First-principles data

BiO(IO3) (bismuth oxyiodate) (space group #29); r2SCAN+rVV10; shear modulus 37.7 GPa; Young modulus 95.3 GPa; Poisson coefficient 0.27; theoretical density 7.52 g/cm³; bulk modulus −V(∂P/∂V) 67.3 GPa; elastic anisotropy (universal index) 0.09
A15 Nb3Sn (space group Pm-3n), (110) surface, ending in half a plane of Sn over Nb; r²SCAN; displacement of surface tin atoms away from the middle of the slab -0.04 Å
Ta3TiC4 (space group #221), neutral Ti vacancy (V(Ti)), Ti-rich conditions; r²SCAN; energy of formation with atoms fixed at their unrelaxed positions 5.71 eV; net moment change 0.0 Bohr magnetons
V8C3N2 (space group #12); r²SCAN; optical reflectivity R at 450 nm 54 %; optical reflectivity R at 550 nm 58 %; optical reflectivity R at 633 nm 57 %; optical reflectivity R at 650 nm 57 %
PaK2Te3O12 (space group #166); r²SCAN; interband imaginary permittivity ε″ at 0.5 eV 0.00; interband imaginary permittivity ε″ at 0.75 eV 0.00; interband imaginary permittivity ε″ at 1 eV 0.00; interband imaginary permittivity ε″ at 1.25 eV 0.01; interband imaginary permittivity ε″ at 1.5 eV 0.06; interband imaginary permittivity ε″ at 2 eV 0.24
amorphous tungsten-boron (76 at.% W and 24 at.% B); r²SCAN (remark: a learned potential made the glass; this method failed its lab check); thermal conductivity (electron + phonon) at 600 K 9.97 W/(m·K)
PtCu2Al (space group I-4m2), (100) surface, 3.7 Å film; HSE06 (remark: doubtful); electronic DOS in a window of about ±0.2 eV centered on the Fermi energy 0.324 states/eV per atom
PdScY (space group #62), (001) surface plane, Y-terminated, with Pd beneath; r²SCAN; displacement of surface yttrium atoms away from the middle of the slab -0.04 Å